First-principles data

* amorphous Ti85La10Zr5 oxide: r2SCAN+rVV10 (remark: a learned potential made the glass; this method failed its lab check; its conductivities tend to be low) Allen-Feldman thermal conductivity at 300 K 1.11 W/(m K), thermal diffusivity at 300 K 0.425 mm²/s
* amorphous Ge15Te50Se35: r2SCAN+rVV10 (remark: a learned potential made the glass; this method failed its lab check; its conductivities tend to be low) Allen-Feldman thermal conductivity at 300 K 0.121 W/(m K), thermal diffusivity at 300 K 0.103 mm²/s
* amorphous Hf77Si15Zr8 oxynitride with 22% N: r2SCAN+rVV10 (remark: a learned potential made the glass; this method failed its lab check; its conductivities tend to be low) Allen-Feldman thermal conductivity at 300 K 0.717 W/(m K), thermal diffusivity at 300 K 0.306 mm²/s
* glassy As<sub>38</sub>Ge<sub>26</sub>Se<sub>36</sub>: r2SCAN+rVV10 (remark: a learned potential made the glass; this method failed its lab check; its conductivities tend to be low) Allen-Feldman thermal conductivity at 300 K 0.168 W/(m K), thermal diffusivity at 300 K 0.118 mm²/s